{"formula": "LaHgPb", "sg": "P6_3mc", "xc": "HSE06", "unit-cell volume (6 atoms) [Å³]": 173.8}
{"formula": "BaSi2", "sg": "P6/mmm", "xc": "SevenNet-0 (machine-learned potential)", "volume of the unit cell [Å³]": 76.98, "number of atoms in the cell": 3}
{"formula": "ordered CdS0.5Se0.5", "sg": "P3m1", "xc": "PBEsol+U", "unit cell volume [Å³]": 318.4, "number of atoms in the cell": 12}
{"formula": "B2 RuAl", "xc": "PET-OMat-S (machine-learned potential)", "volume of the unit cell (Z = 1) [Å³]": 27.14}
{"formula": "Nb3Mo2VC2N4", "sg": "Cm", "xc": "HSE06", "unit-cell volume [Å³]": 244.7, "number of atoms in the cell": 24}
{"formula": "TlY2F7", "sg": "Cmmm", "xc": "r2SCAN", "unit cell volume [Å³]": 344.0, "number of formula units Z": 2}
{"formula": "Cs6OS2", "sg": "P-3m1", "xc": "r2SCAN+D4", "cell volume V [Å³]": 326.3, "number of formula units Z": 1, "volume per atom [Å³]": 36.26}
{"formula": "Ba7Pd5", "sg": "C2/m", "xc": "r2SCAN", "unit cell volume [Å³]": 884.2, "number of formula units Z": 2}